Calculated properties

Zn vacancy in zinc-blende ZnSe [F-43m] was studied in HSE06 hybrid DFT, where its transition level above valence band (0/-1) equals 0.60 eV, its transition level below conduction band (0/-1) equals 1.82 eV, its transition level above valence band (-1/-2) equals 0.67 eV and its transition level below conduction band (-1/-2) equals 1.75 eV.